Calculations on HfNF (space group No. 14) (at 300 K) with r²SCAN yield a median mean free path of heat-carrying phonons of 7.7 nm, a median group velocity v<sub>g</sub> of the heat carriers of 3.3 km s⁻¹ and a median τ of heat-carrying phonons of 3.4 ps.

Calculations on Sc<sub>3</sub>As<sub>2</sub> (space group No. 166) with PET-OMAD-S (machine-learned potential) yield a c<sub>44</sub> of 39.02 GPa, a Poisson's ratio ν<sub>H</sub> in the Hill approximation of 0.283, a polycrystalline longitudinal sound velocity of 5.048 km s⁻¹, a S-wave velocity of the polycrystalline material of 2.778 km s⁻¹ and a Debye temperature from elastic constants of 330.8 K.

Calculations on Ba<sub>2</sub>CaCu<sub>3</sub>F<sub>14</sub> (space group No. 15) (at 300 K) with r²SCAN yield a cutoff frequency for 50% of the phonon heat transport in 100 nm grains of 46 cm⁻¹ and a cutoff frequency for 90% of the phonon heat transport in 100 nm grains of 176 cm⁻¹.

With r²SCAN, we obtain for Li<sub>5</sub>ScPd<sub>6</sub> (space group No. 65) a R at λ = 450 nm of 58 %, a R at λ = 550 nm of 64 %, a R at λ = 633 nm of 59 % and a R at λ = 650 nm of 59 %.

In experiments on LiCl (NaCl type, Fm-3m), the refractive index is 1.662 (at 589 nm, 291 K). With r2SCAN, of the electrons alone, at long wavelengths, we obtain for wurtzite lithium chloride a double refraction of 0.008 and an index of refraction (n) of 1.546.

With r2SCAN+rVV10 with HSE06 band edges, we obtain for V<sub>As</sub> in MgBeSn<sub>2</sub>As<sub>4</sub> (space group No. 82) (in the growth that favours it most) a formation energy E<sub>f</sub> of the defect with charge +1 for a Fermi level at the top of the valence band of 1.47 eV, a formation energy E<sub>f</sub> of the defect with charge 0 for a Fermi level at the top of the valence band of 1.62 eV and a formation energy E<sub>f</sub> of the defect with charge -1 for a Fermi level at the top of the valence band of 2.10 eV.

With r2SCAN+rVV10 shifted to the HSE06 gap, we obtain for K<sub>4</sub>Nb<sub>2</sub>OS<sub>10</sub> (space group No. 29) a computed absorption threshold measured from the band-gap energy of 0.09 eV, a direct absorption edge (α = 10 μm⁻¹) of 2.89 eV, an absorption coefficient at 589 nm from direct transitions of 0.00 per μm and an ideal solar cell efficiency for a 0.5 μm thick absorber with direct absorption only of 11.4 %.

Calculations on YAlTeO6 (space group P-31c) with r2SCAN with HSE06 band edges (remark: only lower bounds) yield a Fermi-level limit for hole doping measured upward from the top of the valence band of 1.57 eV and an n-type doping limit below the CBM of 1.27 eV.

With r2SCAN+rVV10, we obtain for spinel CuCr<sub>2</sub>Te<sub>4</sub> a density of states at the Fermi level with spin-orbit coupling of 0.29 per eV per atom.

Calculations on BaAg<sub>2</sub>As<sub>2</sub> (space group No. 139) with r²SCAN yield an E<sub>f</sub> of -0.58 eV atom⁻¹.

Calculations on the (10-14) face of Sc<sub>2</sub>SiBSe (space group No. 194) with r²SCAN yield a surface energy σ of 1.14 J/m^2.

With r²SCAN, we obtain for Pt<sub>9</sub>In<sub>2</sub>Al (space group No. 123) an Al quadrupolar coupling magnitude of 1.43 MHz and a frequency of the uppermost Al NQR line of 0.428 MHz.